DFT results

| formula | symmetry | method | hyperbolic bandwidth [eV] | mean imaginary part of the interband dielectric function from 800 to 2500 nm |
|---|---|---|---|---|
| hexagonal Ga$_3$Lu$_5$ | P6$_3$/mcm | r2SCAN | 0.00 | 33 |
| monoclinic Cu$_3$Y$_3$Si | C2/m | r2SCAN | 0.00 | 36 |
| hexagonal Zn$_{15}$Ti | P$\bar{6}$m2 | r2SCAN | 0.00 | 84 |
| orthorhombic Ga$_4$Cu$_5$Mg$_2$ | Fmmm | r2SCAN | 0.00 | 47 |
| monoclinic Mg$_8$Sc$_2$Y | C2/m | r2SCAN | 0.00 | 48 |
| tetragonal PtIr$_3$Sc$_2$Si$_4$ | P$\bar{4}$m2 | r2SCAN | 0.00 | 39 |
| tetragonal RuMoV$_2$ | P4/mmm | r2SCAN | 0.00 | 68 |
| tetragonal RhZr$_5$ | P4/mmm | r2SCAN | 0.00 | 53 |
| tetragonal Ga$_4$ZnRh | I4/mcm | r2SCAN | 0.00 | 49 |
| La3Bi2Se | Immm | r²SCAN+rVV10 | 0.00 | 1.9 |
| tetragonal In$_5$CuSc | P4/mmm | r2SCAN | 0.00 | 49 |
| rhombohedral Sn$_2$Au$_2$Pd$_3$ | R$\bar{3}$m | r2SCAN | 0.00 | 26 |
| trigonal Sc$_3$P$_2$Te | P$\bar{3}$m1 | r2SCAN | 0.48 | 9.3 |
| tetragonal CuCoLa$_2$C | P4/mmm | r2SCAN | 0.00 | 28 |
| BaMg11Ag | C2/m | r2SCAN | 0.00 | 58 |
| Ca3Pd7Ge4 | C2/m | r2SCAN | 0.00 | 42 |
| PdInGa5 | P4/mmm | r2SCAN | 0.00 | 82 |
| Ni9Al2Sn | P4/mmm | r2SCAN | 0.00 | 56 |
| orthorhombic AlZn$_2$Ca$_2$ | Immm | r2SCAN | 0.00 | 36 |
| tetragonal Al$_3$AuPd$_2$ | P4/mmm | r2SCAN | 0.00 | 8.8 |
| monoclinic Pt$_2$BaSbAs | P2$_1$/m | r2SCAN | 0.00 | 26 |
| monoclinic InNiBa | P2$_1$/m | r²SCAN+rVV10 | 0.00 | 28 |
| orthorhombic BiAlMg$_{14}$ | Amm2 | r2SCAN | 0.00 | 85 |
| rhombohedral ZnCuCa$_2$ | R3m | r²SCAN+rVV10 | 0.00 | 20 |